Formula & Space group & Functional & Result \\
\hline
CdCrF5 & Immm & r2SCAN+U+rVV10 & volume of the conventional unit cell (Z = 2) 196.3 Å³ \\
Sc4CGa2 & I4/mmm & SevenNet-0 (machine-learned potential) & cell volume (Z = 2) 281.1 Å³ \\
NiAu$_{3}$Al$_{8}$ & Pm$\bar{3}$m & LDA & volume of the conventional unit cell (Z = 1) 202.7 Å³; volume per atom 16.89 Å³ \\
Cd6S2Se3Te & Cm & r2SCAN & volume of the conventional unit cell 687.6 Å³; number of atoms in the cell 24 \\
BaCa2Au & Cmcm & r2SCAN & volume of the unit cell (16 atoms) 604.8 Å³; volume per atom 37.80 Å³ \\
BaSr$_{2}$Cd & I4/mmm & PBEsol & unit-cell volume 698.1 Å³; number of formula units Z 4 \\
MgCd$_{3}$O$_{4}$ & Pmmm & AM05 & unit cell volume 98.70 Å³; number of formula units Z 1 \\
ThMnPdSi2 & P42/mmc & r2SCAN & cell volume V 177.2 Å³; number of atoms in the cell 10 \\